Computed values

Na3Mg2US6 (C2/m, No. 12)
functional: r2SCAN meta-GGA
G: 30.5 GPa
Young's modulus E: 76.2 GPa
ν: 0.25
mass density: 3.66 g/cc
modulus of hydrostatic compression: 50.3 GPa
A_U: 0.12

β-ytterbium disilicate
functional: r2SCAN meta-GGA
average DOS within approximately ±0.4 eV of the Fermi level: 2.085 states/eV per atom

a-Al2O3/HfPd interface
functional: r2SCAN meta-GGA
remark: a learned potential made the glass; this method failed a lab check: effective work function on HfO₂
effective work function of the metal on the dielectric: 3.809 eV

YRh2Sn (P63/mmc, No. 194), (10-10) surface, 3.8-Å-thick slab
functional: HSE06 hybrid DFT
calculated energy band gap: 0.00 eV

triclinic strontium pyrovanadate
functional: r2SCAN meta-GGA
band gap pressure coefficient: 23.8 meV/GPa
calculated volumetric deformation potential of the energy gap: -1.33 eV
calculated direct band gap deformation potential ∂E_g,dir/∂ln V: -0.97 eV
modulus of hydrostatic compression: 56.0 GPa

W3Ti (Pm-3n)
functional: r2SCAN meta-GGA
mean atomic volume: 16.2 A^3/atom

CaMg2As2 (P-3m1, No. 164), (0001) surface, top layer Mg, then As
functional: r2SCAN meta-GGA
outward relaxation of surface Mg atoms relative to the slab center: -0.16 Å

GdO2 (C2/m, No. 12)
functional: r2SCAN meta-GGA
root-mean-square displacement of gadolinium atoms along a at 298 K: 0.067 Å
rms displacement u_rms of Gd along [010] at T = 298 K: 0.064 Å
rms thermal displacement of Gd atoms parallel to c at 298 K: 0.064 Å
root-mean-square displacement of oxygen atoms along a at 298 K: 0.080 Å
rms displacement u_rms of O along [010] at T = 298 K: 0.080 Å
rms thermal displacement of O atoms parallel to c at 298 K: 0.080 Å

Mg5Ag4Sn (P4/mmm, No. 123)
functional: r2SCAN meta-GGA
formation energy from the elements: -0.18 eV per atom

Au4GaBi5 (C2/m, No. 12)
functional: r²SCAN+rVV10
V_zz(Ga): 9.06 ×10²¹ V/m²
(V_xx − V_yy)/V_zz at the Ga site: 0.33
magnitude of the Ga quadrupole coupling constant: 37.5 MHz
position of the highest-frequency peak in the gallium NQR spectrum: 19.1 MHz

Ba2LaPdO6 (Fm-3m, No. 225)
functional: r2SCAN meta-GGA
Re(ε) at 633 nm: 5.3
imaginary part of the dielectric function at 633 nm: 0.27

CmFeAsO (P4/nmm, No. 129)
functional: r²SCAN shifted to the HSE06 gap
calculated absorption onset energy minus bandgap: 0.03 eV
direct absorption edge (α = 10 μm⁻¹): 1.69 eV
α_direct at λ = 589 nm: 13 per μm
theoretical maximum power conversion efficiency of a 0.5 μm thick solar cell from direct absorption: 30.8 %